DFT results

crystal, symmetry, experimental value, functional, remark, result
potassium lutetium gallium sulfide (KLuGa2S5), "P-4m2, no. 115", -, r2SCAN+rVV10, -, density 4.24 g/cm³; cohesive energy 4.36 eV/atom
Co-Pt-Ni-Pd compound Co3Pt6Ni2Pd, "P-1, no. 2", -, DFT-PBEsol, -, density 16.25 g/cm³; mean distance to the nearest neighbour 2.610 Å; lattice constant a 5.301 Å; lattice constant b 5.370 Å; lattice constant c 5.920 Å; mean distance from Ni to its 12 nearest neighbours 2.653 Å
Ca5CAs2, "P2_12_12_1, no. 19", -, DFT-r2SCAN, -, density 2.88 g/cm³; energy above competing phases 174 meV/atom; cohesive energy 3.73 eV/atom
"a-Se-P-Te (10 at.% P and 10 at.% Te, balance Se)", -, -, r2SCAN+rVV10, a learned potential made the glass, density 4.283 g/cm³; Young's modulus 14.0 GPa; mean coordination 2.14; mean bond length 2.385 Å; formation energy 0.0723 eV/atom
rubidium barium arsenide (RbBaAs), "P6_3/mmc, no. 194", -, DFT-HSE06, -, density 4.720 g/cm³; mean distance to the nearest neighbour 3.431 Å; lattice constant a 5.781 Å; lattice constant c 7.237 Å; mean distance from the Rb site to its 14 nearest neighbours 3.771 Å
rock-salt PbTe, Fm-3m, "density = 8.1 g/cm³, cohesive energy = 465 kJ/mol (heats of formation)", r2SCAN+rVV10, -, density 8.10 g/cm³; energy above competing phases -228 meV/atom; cohesive energy 3.27 eV/atom
chromium tin selenide (Cr5SnSe8), "Cm, no. 8", -, DFT-r2SCAN, -, density 5.45 g/cm³
V10Si3O16, "R-3m, no. 166", -, r2SCAN+U, -, density 4.78 g/cm³; energy above competing phases 16 meV/atom